Q: What does PBEsol give for Ti5PtZn2 [I4/mmm, No. 139]?
A: The formation energy from the elements is -0.35 eV atom⁻¹.

Q: What does r2SCAN+U give for Sr2NiSbO6 [C2/m]?
A: The formation energy from the elements is -2.20 eV atom⁻¹.

Task: estimate the r2SCAN+U result for BiCoTeO6 [P-31c].
Answer: formation energy from the elements -1.31 eV atom⁻¹

Task: estimate the r2SCAN+rVV10 result for K11In6Bi9 [P-1, No. 2].
Answer: formation energy from the elements -0.47 eV atom⁻¹

Task: estimate the r2SCAN+rVV10 result for Mo4S3SeTe4 [P3m1, No. 156].
Answer: formation energy from the elements -0.58 eV atom⁻¹

Q: What does HSEsol give for T′-phase Nd2CuO4?
A: The formation energy from the elements is -2.75 eV atom⁻¹.

Q: What does MACE-MPA-0 (machine-learned potential) give for Hf2VCN2 [P3m1, No. 156]?
A: The formation energy from the elements is -1.30 eV atom⁻¹.

Q: What does r²SCAN give for ScPtAlSi [C2/m, No. 12]?
A: The formation energy from the elements is -1.00 eV atom⁻¹.